Calculated properties

Compound & Symmetry & Case & Method & Remark & Result \\
\hline
Cu4VSe4 & P-43m & (111) surface & r2SCAN meta-GGA & - & surface energy γ 0.38 J m⁻² \\
orthorhombic TiCrCs$_{2}$S$_{4}$ & Fddd & - & r2SCAN+rVV10 & - & depth of the opposite-spin VBM below the overall VBM 1.68 eV; E$_{CBM}$(opposite spin) − E$_{CBM}$ 0.43 eV \\
CaLaSbTe & R3m & - & r2SCAN meta-GGA & - & ρ$_{calc}$ 5.175 g/cm³; mean nearest-neighbour (NN) spacing 3.217 Å; length of lattice vector a 4.613 Å; c lattice constant 22.37 Å; ⟨d$_{NN}$⟩ (Sb site, 6-fold coordination) 3.199 Å \\
tetragonal V$_{4}$Cs$_{2}$O$_{9}$ & P4$_{2}$/m & at a temperature of 300 K & r2SCAN+U & - & Λ$_{median}$ of heat-carrying phonons 3.2 nm; median speed of heat-carrying phonons 1.8 km/s; median heat-carrier lifetime 2.3 ps \\
orthorhombic AlGa$_{3}$PAs$_{3}$ & Pmm2 & uniaxial strain ε = -1.5% along [010] & r2SCAN+D3(BJ) & - & calculated lowest direct bandgap 1.467 eV \\
monoclinic Bi$_{10}$O$_{24}$Se$_{3}$ & C2 & - & r2SCAN shifted to the HSE06 gap + SOC & - & direct optical absorption onset E$_{onset}$ at 1 μm⁻¹ 3.81 eV; calculated energy difference ΔE (absorption onset minus band gap) 0.18 eV; direct optical absorption onset E$_{onset}$ at 10 μm⁻¹ 4.17 eV; optical absorption coefficient for vertical transitions at a wavelength of 589 nm 0.00 per μm; η$_{max}$ of an ideal 0.5 μm thick solar cell (direct transitions only) 0.4 % \\
hexagonal BiSc$_{2}$P & P6$_{3}$/mmc & - & r2SCAN meta-GGA & - & ΔH$_{f}$ -1.24 eV/atom \\
monoclinic TaPdF$_{6}$ & C2/m & - & HSE06 hybrid DFT & - & calculated smallest direct band-gap energy E$_{g}$,dir 3.45 eV \\
rhombohedral Co$_{7}$NbP$_{24}$ & R$\bar{3}$ & - & r2SCAN meta-GGA & - & ρ$_{calc}$ 4.35 g/cm³; signed distance to the hull of all other phases (positive above) 115 meV/atom; cohesive energy per atom 4.18 eV/atom; N(E$_{F}$) 0.13 per eV per atom \\
Ni4Nb2O9 & Pbcn & (100) surface, ending in Ni2O2 over O & r2SCAN+U & - & surface energy γ 1.18 J m⁻² \\
tetragonal Cu$_{2}$Fe$_{5}$Cr & I4/mmm & - & r2SCAN meta-GGA & doubtful & V/N 12.0 A^3/atom \\
monoclinic Cr$_{2}$CoCeO$_{8}$ & Cm & - & r2SCAN+U shifted to the HSE06 gap & - & principal refractive index at 589 nm (42° from a) 2.63; n(589 nm) at 40° from c 2.59; refractive index n$_{b}$ at 589 nm 3.22 \\
amorphous Zr$_{2}$Al$_{2}$O$_{7}$ & - & substitutional titanium on the zirconium site & HSE06 hybrid DFT & this method missed its lab check; a learned potential made the glass; only 3 of 6 sites gave a value & trap level σ over sites (vertical transition +1 → 0, energies from E$_{v}$) 0.34 eV; trap level σ over sites (vertical transition -2 → -1, energies from E$_{v}$) 0.22 eV \\
Y$_{3}$Ge$_{5}$(011) [Fdd2] on top of ZnAl$_{2}$O$_{4}$(100) [Fd$\bar{3}$m] & - & - & r2SCAN+rVV10 with HSE06 band edges & this method failed a lab check: a barrier's change between two metals on one substrate & Schottky barrier to the conduction band 2.36 eV; Schottky barrier to the valence band 3.68 eV \\
monoclinic ULi$_{2}$Cs$_{2}$Se$_{4}$ & C2/m & - & HSE06 hybrid DFT & - & calculated VBM–CBM gap 2.71 eV \\
CaMg5Rh2 & Immm & - & r2SCAN meta-GGA & - & unscreened Drude ħω_p 4.54 eV; minimum Drude plasma frequency over polarization directions 4.35 eV; lowest-energy plasmon 9.79 eV; localized surface plasmon resonance quality factor −ε$_{1}$/ε$_{2}$ at 633 nm 0.91; opaque-surface solar absorptance α$_{sol}$ 31 %; VLT (10 nm film) 37 % \\
tetragonal Zn$_{6}$IrMg$_{2}$ & P4$_{2}$/mnm & - & r2SCAN meta-GGA & - & worst-axis resistivity scaling figure of merit ρ$_{0}$ × λ 14.8 ×10⁻¹⁶ Ω m² \\
(0001) trigonal Ti$_{9}$O$_{2}$N$_{4}$ surface & P$\bar{3}$c1 & outermost layer a half layer of O, subsurface 3 Ti & r2SCAN meta-GGA & - & electron work function 4.57 eV \\
triclinic Nb$_{5}$TaLi$_{2}$O$_{16}$ & P1 & - & HSE06 hybrid DFT & - & calculated VBM–CBM gap 4.41 eV \\
tetragonal BiAu$_{2}$La$_{2}$ & P4/mbm & - & r2SCAN+rVV10 & - & Bi quadrupolar coupling constant C$_{Q}$ (absolute value) 597 MHz; highest Bi NQR frequency 99.5 MHz \\
cubic ordered ZnTe$_{0.125}$Se$_{0.875}$ & F$\bar{4}$3m & substitutional fluorine on the tellurium site, in the growth limit that most favours this defect & r2SCAN with HSE06 band edges & - & defect formation energy with E$_{F}$ halfway between the VBM and CBM 0.86 eV \\
(001) orthorhombic CuLaGe$_{2}$ surface & Cmcm & outermost layer CuLaGe2, subsurface CuLaGe2 & r2SCAN meta-GGA & - & surface relaxation Δz of the outer La atoms (relative to the slab center, outward positive) -0.11 Å; surface relaxation Δz of the outer Cu atoms (relative to the slab center, outward positive) -0.14 Å; surface relaxation Δz of the outer Ge atoms (relative to the slab center, outward positive) 0.00 Å \\
chalcopyrite-type BeSiP$_{2}$ & - & - & r2SCAN meta-GGA & - & average vibrational frequency of the beryllium atoms 511 cm-1; average vibrational frequency of the silicon atoms 369 cm-1; average vibrational frequency of the phosphorus atoms 324 cm-1 \\
BaCaLa2Ru & P4/mmm & - & r2SCAN meta-GGA & - & Ca quadrupolar coupling constant C$_{Q}$ (absolute value) 6.06 MHz; highest Ca NQR frequency 1.30 MHz; EFG tensor eigenvalue V$_{zz}$ for La 6.78 ×10²¹ V/m²; electric field gradient asymmetry η at the lanthanum nucleus 0.95; La quadrupolar coupling constant C$_{Q}$ (absolute value) 33.8 MHz; highest La NQR frequency 6.54 MHz \\